First-principles data

HSE06 hybrid DFT gives S on C's site next to interstitial C in 4H-SiC (P63mc) (remark: S_C–C_i(-1) has rearranged away from the named sites) a M_tot (q = -1) of 1 Bohr magnetons.
r2SCAN + spin-orbit coupling predicts that CsTlAg₂I₄ (I222) has an energy separation of the spin-split valence bands of 8 meV, a valence-band spin-splitting strength αv of 0.25 eV Å, an energy separation of the spin-split conduction bands of 16 meV and a coefficient α of the linear-in-k spin splitting in the conduction band of 0.11 eV Å.
RS-DDH predicts that LiO2Cl (P42/ncm) has a computed band gap of 6.12 eV.
r2SCAN+U predicts that Sr₂Co(CO₃)F₅ (P2₁/c) has a F 2p orbital occupancy per atom of 5.7 and a band center ε_2p − E_VBM of occupied F states of -3.46 eV.
r2SCAN meta-GGA predicts that CrRh₆Ir₂ (C2/m) has a shortest Rh–Ir bond length of 2.62 Å, a shortest Cr–Rh bond length of 2.64 Å and a first-neighbor distance r(Rh–Rh) of 2.65 Å.
r2SCAN+rVV10 gives NbZnI₄ (C2/m) a computed band gap of 0.00 eV.
r2SCAN meta-GGA gives La5Pb3S (P63/mcm) a shortest La–S bond length of 2.96 Å and a shortest La–Pb bond length of 3.34 Å.
HSE06 hybrid DFT gives Rb₂Sb₄S₇ (P1̄) a computed band gap of 2.75 eV.
DFT (PBEsol) predicts that CsRb₂Au₃As₂ (R3̄m) has an E_f of -0.47 eV per atom.
WC predicts that AgGa₂Ge (P4/mmm) has a lowest zone-center optical phonon frequency (negative if imaginary) of -41.22 1/cm.
r2SCAN meta-GGA gives Y₃CoZn (C2/m) an E_f of -0.12 eV per atom.
r2SCAN meta-GGA gives Mg₂Ir₅B₂As (P4/mbm) a 400–700 nm absorption cross section per volume of a sphere in water in the small-particle limit of 13 μm²/μm³ and a 700–1350 nm absorption cross section per volume of a sphere in water in the small-particle limit of 6.5 μm²/μm³.